Computed values

We ran DFT (r2SCAN) on LaRh2B2N (I4/mmm) and found that its elastic constant C11 is 297 GPa, its elastic constant C12 is 163 GPa, its elastic constant C13 is 158 GPa, its elastic constant C33 is 337 GPa, its elastic constant C44 is 76.9 GPa and its elastic constant C66 is 144 GPa.
When La4Ru2Pd (Fdd2) is calculated with DFT (r2SCAN), the density of states at the Fermi energy is 0.61 per eV per atom.
When BaCdGa4O8 (Imm2) is calculated with hybrid DFT (HSE06), the calculated bandgap is 4.05 eV.
We ran r2SCAN+rVV10 on Cd3BeS4 (I-42m) and found that its crystallographic density Dx is 4.52 g/cm^3, its decomposition energy (negative if stable) is 26 meV atom⁻¹ and its atomisation energy per atom is 3.38 eV atom⁻¹.
We ran r2SCAN+U on chiolite-type Na5Cr3F14 and found that its average partial charge on sodium by Bader partitioning is 0.91 e, its average partial charge on chromium by Bader partitioning is 2.06 e and its average partial charge on fluorine by Bader partitioning is -0.77 e.
When zinc-blende MgSe (+2.25% biaxial strain in the (111) plane) is calculated with PET-MAD-S 1.6 (machine-learned potential) (remark: without LO-TO splitting), the highest optical phonon frequency at Γ is 268 cm-1.
When Y6AsTe3S2 (C2/m) is calculated with r2SCAN+rVV10, the wavelength at the reflectance minimum is 420 nm and the reflectivity at the dip is 21 %.
When TiTaC2 (P4/mmm) is calculated with DFT (r2SCAN), the average Ti vibrational frequency ωav is 276 cm-1, the average Ta vibrational frequency ωav is 153 cm-1 and the average C vibrational frequency ωav is 601 cm-1.
When Ga3B2As5 (R3m) is calculated with M06-SX, the calculated smallest valence-to-conduction band gap at the same k-point is 0.964 eV.
When a (010) slab of MoTc2B (Cmcm) (another cut) is calculated with DFT (r2SCAN), the workfunction is 4.89 eV.
We ran r2SCAN+rVV10 on a (100) slab of tilasite (CaMg(AsO4)F) and found that its E_vac − E_VBM is 7.31 eV.
When Zr3GeC (Cmcm) is calculated with DFT (r2SCAN), the mean atomic volume is 17.5 Å³ per atom.